First-principles data

1. orthorhombic KBePO4 (space group Pna2_1), Al dopant on a Be site: HSE06 (+/-) charge transition level above the VBM 5.70 eV, (+/-) charge transition level below the CBM 1.51 eV
2. ordered inverse spinel Mg2TiO4, interstitial H atom: DD-RSH-CAM (+/0) charge transition level above the VBM 4.92 eV, (+/0) charge transition level below the CBM 2.19 eV, (0/-) charge transition level above the VBM 6.81 eV, (0/-) charge transition level below the CBM 0.30 eV
3. tetragonal CuBO2 (space group I-42d), interstitial H atom: DD-RSH-CAM (+/0) charge transition level above the VBM 3.24 eV, (+/0) charge transition level below the CBM 1.52 eV, (0/-) charge transition level above the VBM 3.29 eV, (0/-) charge transition level below the CBM 1.48 eV
4. cubic diamond (C), S-vacancy pair (S_C–V_C): HSE06 (0/-) charge transition level above the VBM 3.63 eV, (0/-) charge transition level below the CBM 1.67 eV, (-/2-) charge transition level above the VBM 4.60 eV, (-/2-) charge transition level below the CBM 0.71 eV
5. Ruddlesden-Popper K3Zn2F7, native Zn interstitial: r2SCAN with HSE06 band edges (remark: further charges may be stable) (2+/0) charge transition level above the VBM 4.28 eV, (2+/0) charge transition level below the CBM 2.35 eV
6. ZnO, Cu-Ga pair (Cu_Zn–Ga_Zn): PBE0 (+/0) charge transition level above the VBM 2.66 eV
7. TlNdS2 (space group R-3m), Nd vacancy: r2SCAN+rVV10 with HSE06 band edges (remark: further charges may be stable; 4f levels left out) (+/2-) charge transition level above the VBM 0.04 eV, (+/2-) charge transition level below the CBM 2.12 eV, (2-/3-) charge transition level above the VBM 0.09 eV, (2-/3-) charge transition level below the CBM 2.07 eV
8. monoclinic Ga2Te3 (space group Cc), Te antisite on the Ga site, site 4a at 0.03 0.25 0.5: DD-RSH-CAM (0/-) charge transition level above the VBM 0.48 eV, (0/-) charge transition level below the CBM 1.01 eV, (-/2-) charge transition level above the VBM 1.36 eV, (-/2-) charge transition level below the CBM 0.13 eV, (2-/3-) charge transition level above the VBM 1.37 eV, (2-/3-) charge transition level below the CBM 0.12 eV
9. triclinic AlVO4 (space group P-1), vacancy on the Al sublattice, site 2i at 0.46 0.38 0.71: r2SCAN with HSE06 band edges (remark: further charges may be stable) (2+/+) charge transition level above the VBM 0.17 eV, (2+/+) charge transition level below the CBM 4.54 eV, (+/0) charge transition level above the VBM 0.82 eV, (+/0) charge transition level below the CBM 3.90 eV, (0/-) charge transition level above the VBM 1.74 eV, (0/-) charge transition level below the CBM 2.98 eV
10. Cs3ZnH5 (space group I4/mcm), K on Cs's site, site 8h at 0.18 0.68 0: r2SCAN with HSE06 band edges (2+/0) charge transition level above the VBM 0.89 eV, (2+/0) charge transition level below the CBM 2.82 eV
11. Y2ScInS6 (space group R3), F on S's site, site 9b at 0.04 0.35 0.77: r2SCAN with HSE06 band edges (+/-) charge transition level above the VBM 2.36 eV, (+/-) charge transition level below the CBM 0.28 eV
12. tetragonal ordered Mg0.25Zn0.75S (space group I-42m), vacancy on the S sublattice: HSE06 (2+/0) charge transition level above the VBM 1.82 eV, (2+/0) charge transition level below the CBM 1.80 eV, (0/-) charge transition level above the VBM 3.36 eV, (0/-) charge transition level below the CBM 0.26 eV, (-/2-) charge transition level above the VBM 3.59 eV, (-/2-) charge transition level below the CBM 0.03 eV
13. tetragonal Cu2BeSiTe4 (space group I-42m), Al dopant on a Si site: r2SCAN+rVV10 with HSE06 band edges (0/-) charge transition level above the VBM 0.04 eV, (0/-) charge transition level below the CBM 0.78 eV
14. Ta2Pd3Se8 (space group Pbam), N on Se's site, site 4g at 0.03 0.84 0: r2SCAN with HSE06 band edges (+/-) charge transition level above the VBM 0.41 eV, (+/-) charge transition level below the CBM 0.83 eV
15. Ba4Sb6O19 (space group I23), C on O's site, site 24f at 0.02 0.29 0.66: HSE06 (4+/2+) charge transition level above the VBM 0.20 eV, (4+/2+) charge transition level below the CBM 2.58 eV, (2+/+) charge transition level above the VBM 1.67 eV, (2+/+) charge transition level below the CBM 1.11 eV
16. amorphous SnO2, W on Sn's site, mean over sites: HSE06 (remark: this method failed its lab check; a learned potential made the glass; only 1 of 6 sites gave a value) (0/-) charge transition level above the VBM 3.47 eV, (0/-) charge transition level below the CBM -1.09 eV, (2+/0) charge transition level above the VBM 2.75 eV, (2+/0) charge transition level below the CBM -0.38 eV